Computed values

Zr5TiN6 in P-3m1
functional: HSE
remark: doubtful: it includes the strain energy of another functional's geometry
ΔHf: -1.82 eV per atom

NaLiMg₃S₄ in #156
functional: r2SCAN+rVV10
ΔHf: -1.57 eV per atom

Mg₂PdSn₂ in #141
functional: GGA-PBEsol
ΔHf: -0.42 eV per atom

KBa₂Bi₂O₇ in #107
functional: r²SCAN
ΔHf: -1.90 eV per atom